DFT results

Formula, Symmetry, observed, Functional, Calculated bandgap [eV]
BaB2Se4, Cccm, -, DFT-r2SCAN, 2.01
wurtzite ZnS, "P6₃mc, hexagonal", "band gap 3.91 eV (2H, 2 K, gap at Gamma)", DFT-HSE06, 3.50